First-principles data

K3Eu(AsO4)2 (space group P21/m, No. 11) was studied in r2SCAN, where its hull distance equals 0.0 meV atom⁻¹, its cohesive energy equals 4.47 eV/atom and its density ρ equals 4.18 g cm⁻³.
Ba2DyBiO6 (space group Fm-3m, No. 225) was studied in r2SCAN (remark: 4f levels left out), where its hull distance equals 6 meV atom⁻¹, its density ρ equals 7.74 g cm⁻³ and its formation energy with SOC equals -2.637 eV/atom.
Na3Sr2EuBiSb2 (space group Amm2) was studied in r2SCAN+rVV10, where its hull distance equals 2 meV atom⁻¹, its cohesive energy equals 2.95 eV/atom, its density ρ equals 4.98 g cm⁻³ and its formation energy with SOC equals -0.967 eV/atom.
Within r2SCAN, SrScOsO6 (space group P312, No. 149) is found to have a hull distance of 47 meV atom⁻¹, a cohesive energy of 5.78 eV/atom, a density ρ of 5.42 g cm⁻³ and a formation energy with SOC of -2.339 eV/atom.
Within r2SCAN+rVV10, C11H11ClN2O2S (space group P-1) is found to have a hull distance of 290 meV atom⁻¹, a cohesive energy of 4.80 eV/atom and a density ρ of 1.58 g cm⁻³.
Ag2ClF (space group Cmce, No. 64) was studied in r2SCAN, where its hull distance equals 38 meV atom⁻¹, its cohesive energy equals 2.84 eV/atom and its density ρ equals 5.64 g cm⁻³.
Within r2SCAN+rVV10, Fr2KInSb2 (space group Ibam, No. 72) is found to have a hull distance of 0.0 meV atom⁻¹, a density ρ of 5.44 g cm⁻³ and a formation energy with SOC of -0.605 eV/atom.
Within r2SCAN+U, AcGeMoO6 (space group P312) is found to have a hull distance of 35 meV atom⁻¹, a density ρ of 6.63 g cm⁻³ and a formation energy with SOC of -2.546 eV/atom.
Within r2SCAN+U+rVV10, Li2MnSnBr6 (space group R3, No. 146) is found to have a hull distance of 40 meV atom⁻¹, a density ρ of 4.21 g cm⁻³ and a formation energy with SOC of -1.275 eV/atom.
Within r2SCAN, Na3Sc2PuSe6 (space group C2/m, No. 12) is found to have a hull distance of 11 meV atom⁻¹, a cohesive energy of 4.29 eV/atom, a density ρ of 4.99 g cm⁻³ and a formation energy with SOC of -1.809 eV/atom.
Within r2SCAN, Pa2MgSb2N2 (space group C2/m, No. 12) is found to have a hull distance of 39 meV atom⁻¹, a cohesive energy of 5.47 eV/atom, a density ρ of 8.84 g cm⁻³ and a formation energy with SOC of -1.336 eV/atom.
Cs3U2Ge2O11 (space group P21/c, No. 14) was studied in r2SCAN+U, where its hull distance equals 0.0 meV atom⁻¹ and its density ρ equals 5.74 g cm⁻³.
Within r2SCAN+U, NaV3O7 (space group C2, No. 5) is found to have a hull distance of 9 meV atom⁻¹ and a density ρ of 3.44 g cm⁻³.
KBa2PuO6 (space group P21/c, No. 14) was studied in r2SCAN+U, where its hull distance equals 0.0 meV atom⁻¹ and its density ρ equals 6.14 g cm⁻³.
In3UI2Cl6 (space group C2/m, No. 12) was studied in r2SCAN+U, where its hull distance equals 102 meV atom⁻¹ and its density ρ equals 4.25 g cm⁻³.
Within r2SCAN+rVV10, C6H8ClNO (space group P21/c, No. 14) is found to have a hull distance of 163 meV atom⁻¹, a cohesive energy of 4.66 eV/atom and a density ρ of 1.50 g cm⁻³.
Ba5As (space group C2/m, No. 12) was studied in r2SCAN, where its hull distance equals 84 meV atom⁻¹, its cohesive energy equals 2.66 eV/atom and its density ρ equals 3.82 g cm⁻³.
Within r2SCAN, NaAg5F8 (space group C2, No. 5) is found to have a hull distance of 12 meV atom⁻¹, a cohesive energy of 3.09 eV/atom and a density ρ of 6.39 g cm⁻³.
Rb3HIBr (space group C2/m, No. 12) was studied in r2SCAN+rVV10, where its hull distance equals 51 meV atom⁻¹, its cohesive energy equals 2.57 eV/atom, its density ρ equals 3.29 g cm⁻³ and its formation energy with SOC equals -1.268 eV/atom.
Within r2SCAN+U, sanguite (potassium trichloridocuprate(II)) is found to have a hull distance of 0.0 meV atom⁻¹ and a density ρ of 2.87 g cm⁻³. As measured, it has a density of 2.86 g/cm³ (monoclinic).
GaBr2 (digallium tetrabromide) (space group Pnna, No. 52) was studied in r2SCAN+rVV10, where its hull distance equals 21 meV atom⁻¹, its cohesive energy equals 2.82 eV/atom and its density ρ equals 4.15 g cm⁻³. When GaBr2 (phase not stated) is measured, the density is 3.46 g/cm³.
C13H19NO5 (space group P21, No. 4) was studied in r2SCAN+rVV10, where its hull distance equals 239 meV atom⁻¹, its cohesive energy equals 4.58 eV/atom and its density ρ equals 1.40 g cm⁻³.
Within r2SCAN+rVV10, NaAuBr4 (space group P21/c, No. 14) is found to have a hull distance of 0.0 meV atom⁻¹, a cohesive energy of 2.56 eV/atom, a density ρ of 5.20 g cm⁻³ and a formation energy with SOC of -0.744 eV/atom.
Rb2KAgO2 (space group Pnnm) was studied in r2SCAN+rVV10, where its hull distance equals 35 meV atom⁻¹, its cohesive energy equals 2.94 eV/atom and its density ρ equals 4.16 g cm⁻³.
K3HfS3 (space group C2/m, No. 12) was studied in r2SCAN+rVV10, where its hull distance equals 62 meV atom⁻¹, its cohesive energy equals 4.17 eV/atom, its density ρ equals 3.13 g cm⁻³ and its formation energy with SOC equals -1.496 eV/atom.
MnAlCl5 (space group C2/c) was studied in r2SCAN+U+rVV10, where its hull distance equals 60 meV atom⁻¹ and its density ρ equals 2.38 g cm⁻³.
K2Zn2AsP (space group P-6m2, No. 187) was studied in r2SCAN+rVV10, where its hull distance equals 7 meV atom⁻¹, its cohesive energy equals 2.55 eV/atom and its density ρ equals 3.52 g cm⁻³.
Nd2Cu2O2SeS (space group P4mm) was studied in r2SCAN (remark: 4f levels left out), where its hull distance equals 9 meV atom⁻¹ and its density ρ equals 6.85 g cm⁻³.
Within r2SCAN, Ra2LuAsO6 (space group Fm-3m, No. 225) is found to have a hull distance of 110 meV atom⁻¹, a cohesive energy of 5.44 eV/atom, a density ρ of 9.46 g cm⁻³ and a formation energy with SOC of -2.717 eV/atom.
SeF (space group P1) was studied in r2SCAN+rVV10, where its hull distance equals 60 meV atom⁻¹, its cohesive energy equals 2.88 eV/atom and its density ρ equals 3.74 g cm⁻³.
CaHf7O15 (space group P1, No. 1) was studied in r2SCAN, where its hull distance equals 58 meV atom⁻¹, its cohesive energy equals 7.59 eV/atom, its density ρ equals 9.46 g cm⁻³ and its formation energy with SOC equals -3.707 eV/atom.
NaCeS2 (space group R-3m, No. 166) was studied in r2SCAN, where its hull distance equals 0.0 meV atom⁻¹, its cohesive energy equals 4.83 eV/atom and its density ρ equals 3.79 g cm⁻³.